* rhombohedral SbBSe [R3̄m, #166]: rVV10 cell volume V (hexagonal axes, 18 atoms) 356.3 Å³
* cubic Nb₆SeS [Pm3̄, #200]: GFN1-xTB (tight binding) cell volume V (8 atoms) 150.9 Å³, volume per atom 18.87 Å³
* monoclinic In₄Al₂N₃Sb₃ [Cm, #8]: DFT (PBE) cell volume V (Z = 2) 517.0 Å³, volume per atom 21.54 Å³
* monoclinic PtHf₆Mo₁₁O₄₈ [Cm, #8]: r2SCAN+rVV10 cell volume V 1971 Å³, number of formula units Z 2, volume per atom 14.93 Å³
* tetragonal niobium tetratelluride (NbTe₄) [P4/mcc, #124]: PET-OMat-S (machine-learned potential) cell volume V (10 atoms) 299.6 Å³, volume per atom 29.96 Å³
* orthorhombic FeIn₂SiSe₆ [P2₁2₁2, #18]: r2SCAN+rVV10 cell volume V 2130 Å³, number of formula units Z 8
* rhombohedral YPd₂Zn [R3̄m, #166]: DFT (PBEsol) cell volume V (hexagonal axes) 216.6 Å³, number of atoms in the cell 12, volume per atom 18.05 Å³
* orthorhombic sodium metaborate (NaBO₂) [Cmc2₁, #36]: r2SCAN meta-GGA cell volume V (16 atoms) 205.7 Å³
* tetragonal LaOsGe₃ [I4mm, #107]: r2SCAN meta-GGA cell volume V 201.7 Å³, number of formula units Z 2
* cubic PZO [Pm3̄m, #221]: PW91 cell volume V 72.62 Å³, number of formula units Z 1
* rhombohedral In₄Al₃P₆As [R3m, #160]: DFT (PBEsol) cell volume V (hexagonal axes) 990.1 Å³, number of formula units Z 3
* rhombohedral Ga₄Al₃As₇ [R3m, #160]: GFN1-xTB (tight binding) cell volume V (hexagonal axes) 965.6 Å³, number of formula units Z 3, volume per atom 22.99 Å³
* B20 ruthenium monosilicide: HSE06 hybrid DFT cell volume V (Z = 4) 102.7 Å³, volume per atom 12.84 Å³
* cubic Pd₃In₇ [Im3̄m, #229]: mBEEF cell volume V (40 atoms) 847.7 Å³
* marcasite-type RuSb2 [Pnnm]: revPBE+D3 cell volume V 124.3 Å³, number of atoms in the cell 6, volume per atom 20.72 Å³
* hexagonal Ta₆AlGaP [P6̄, #174]: r2SCAN+D3(BJ) cell volume V (Z = 1) 147.3 Å³, volume per atom 16.37 Å³
* monoclinic scandium molybdate (Sc₂Mo₃O₁₂) [C2/c, #15]: r2SCAN meta-GGA cell volume V (Z = 4) 819.4 Å³
* wurtzite magnesium oxide [P6₃mc, #186]: r2SCAN meta-GGA cell volume V (Z = 2) 47.15 Å³, volume per atom 11.79 Å³
* cubic V₂MoIr [Fm3̄m, #225]: vdW-DF2 cell volume V (16 atoms) 240.5 Å³, volume per atom 15.03 Å³
* monoclinic Sn₂SiGeN₄ [Cm, #8]: r2SCAN meta-GGA cell volume V (16 atoms) 212.1 Å³, volume per atom 13.26 Å³
* tetragonal cesium lead bromide (CsPbBr₃) [I4/mcm, #140]: DFT (PBE) cell volume V (20 atoms) 842.0 Å³
* CaAu2InS4 [I-42m]: vdW-DF-cx cell volume V (Z = 2) 345.0 Å³
* rhombohedral YInCO [R3̄m, #166]: optB86b-vdW cell volume V (hexagonal axes) 375.9 Å³, number of atoms in the cell 24
* orthorhombic CdHgSe₂ [Pmn2₁, #31]: Stillinger-Weber (force field) cell volume V 223.3 Å³, number of formula units Z 2